Computed values

Sr4Pd5ZnP6 (Immm, #71) by r2SCAN -> ⟨ε_2^inter⟩ (800–2500 nm) 19
Zn4Ge2O7(O3) (Imm2, #44) by r2SCAN -> lattice thermal conductivity along the a axis at 300 K from the Boltzmann transport equation with r2SCAN 4.74 W/(m K), κ_ph(300 K) parallel to b from the Peierls–Boltzmann equation at the r²SCAN level 4.52 W/(m K), c-axis κ_lat at 300 K from first-principles Boltzmann transport (r²SCAN) 5.98 W/(m K), mean free path above which phonons carry half of the heat at 300 K (Boltzmann transport, r²SCAN) 61.0 nm, isotope-pure κ_ph at T = 300 K, averaged over directions (BTE, r2SCAN) 5.13 W/(m K), proportion of heat-carrying phonon scattering due to four-phonon interactions in an r2SCAN BTE calculation at 300 K 21.4 %
hausmannite (Mn3O4) by r2SCAN+U -> rms atomic displacement of manganese per Cartesian direction at 0 K 0.041 Å, rms atomic displacement of oxygen per Cartesian direction at 0 K 0.055 Å
rhombohedral Cs4PbBr6, Ga_Pb, 1 in every 4 substituted by LDA (remark: doubtful: it includes the strain energy of another functional's geometry) -> ΔE_sub 1.08 eV
SrNb3Se6 (P6_3/mcm, #193) by r2SCAN+rVV10 -> avg. Bader vol. (Sr) 20.8 Å^3, avg. Bader vol. (Nb) 14.4 Å^3, avg. Bader vol. (Se) 30.3 Å^3
ScNiGe3 (Cmmm, #65) by r2SCAN -> intensity reflection coefficient at 450 nm 53 %, intensity reflection coefficient at 550 nm 57 %, intensity reflection coefficient at 633 nm 59 %, intensity reflection coefficient at 650 nm 59 %
Ti3AuZn2 (P4/mmm, #123) by r2SCAN -> magnitude of the Ti spin magnetic moment with spin-orbit coupling 0.78 μ_B
CaSc2S4 (Pnma) by HSE06 -> calculated direct gap E_g^dir 2.26 eV
TiNbCu2Sn4 (P4mm) by r2SCAN -> CIELAB lightness 80, colour parameter a* 0.00, b* (CIELAB color) 3, chroma in the CIE L*a*b* colour space 3
CsCl-type LuCd (Pm-3m) by r2SCAN -> T_c (μ* = 0.10) 0.00 K, T_c (μ* = 0.16) 0.00 K
Sr6SeS5 (C2/m, #12), N_Se by r2SCAN+rVV10 with HSE06 band edges -> 300 K emission peak width (FWHM) for capture of a VBM hole by the -1 charge state 0.48 eV
Hf4PdPt3Ge4 (P-43m) by PET-MAD-S 1.6 (machine-learned potential) -> lowest optical phonon frequency at Γ (imaginary shown as negative) 88.24 1/cm